Computed values

r2SCAN+rVV10 with HSE06 band edges run on cubic AlAs (100) grown on rock-salt NiO (100) finished: valence band offset (film relative to the substrate) = 1.53 eV, conduction band offset (film relative to the substrate) = -1.12 eV